First-principles data

Compound	Symmetry	Theory	Plasma frequency [eV]	Rms Fermi velocity [×10⁵ m/s]	Resistivity times mean free path [×10⁻¹⁶ Ω m²]	Lowest plasma frequency [eV]	Highest plasma frequency [eV]	Resistivity times mean free path along best axis [×10⁻¹⁶ Ω m²]
SrIrIn₃	Pnma	r2SCAN	3.66	5.08	19.7	2.75	4.71	12.1